First-principles data

According to r2SCAN, Ga9InAg3 (No. 12) has a L* value of 94, an a* coordinate in CIELAB color space of 0.00, a b* (CIELAB color) of 1 and a CIE 1976 a,b chroma of 1. According to r2SCAN, MnZnCu2S4 (No. 121) has a L* value of 40, an a* coordinate in CIELAB color space of -5, a b* (CIELAB color) of -22 and a CIE 1976 a,b chroma of 23. At the r2SCAN level, ZnZr2ScO (No. 123) shows a L* value of 77, an a* coordinate in CIELAB color space of -2, a b* (CIELAB color) of -2 and a CIE 1976 a,b chroma of 2. According to r2SCAN, Pd15PtSn4 (P4/mmm) has a L* value of 84, an a* coordinate in CIELAB color space of -2, a b* (CIELAB color) of 3 and a CIE 1976 a,b chroma of 4. According to r2SCAN, Ni5BaGe3 (No. 63) has a L* value of 79, an a* coordinate in CIELAB color space of 0.00, a b* (CIELAB color) of 5 and a CIE 1976 a,b chroma of 5. According to r2SCAN, Co2Ga (I4/mmm) has a L* value of 78, an a* coordinate in CIELAB color space of 2, a b* (CIELAB color) of 10 and a CIE 1976 a,b chroma of 10. According to r2SCAN, Nb5Mo4Cu (P4/mmm) has a L* value of 81, an a* coordinate in CIELAB color space of 2, a b* (CIELAB color) of 2 and a CIE 1976 a,b chroma of 3. At the r2SCAN level, Au5Mg4Y (No. 123) shows a L* value of 90, an a* coordinate in CIELAB color space of -3, a b* (CIELAB color) of 0.00 and a CIE 1976 a,b chroma of 3. According to r2SCAN, Zn4Cu2Y (No. 139) has a L* value of 78, an a* coordinate in CIELAB color space of 4, a b* (CIELAB color) of 1 and a CIE 1976 a,b chroma of 4. According to r2SCAN, quaternary Heusler CoFeMnGe has a L* value of 74, an a* coordinate in CIELAB color space of 0.00, a b* (CIELAB color) of -9 and a CIE 1976 a,b chroma of 9. According to r2SCAN, Sn4AgPt3La2 (No. 115) has a L* value of 76, an a* coordinate in CIELAB color space of -3, a b* (CIELAB color) of 11 and a CIE 1976 a,b chroma of 11. According to r2SCAN, Ru5Sc6 (No. 71) has a L* value of 72, an a* coordinate in CIELAB color space of 0.00, a b* (CIELAB color) of 0.00 and a CIE 1976 a,b chroma of 0.00.